Simulation summary

When Ni3Si (trinickel silicide) (Pm-3m) (partner: Zn(0001)) is calculated with r2SCAN, the work of adhesion to Zn(0001) by r2SCAN is 2.28 J/m².